Simulation summary

Compound & Symmetry & Theory & P type limit above valence band [eV] & N type limit below conduction band [eV] \\
\hline
Ba3Sn2O7 & I4/mmm & r2SCAN with HSE06 band edges & 0.93 & -0.66 \\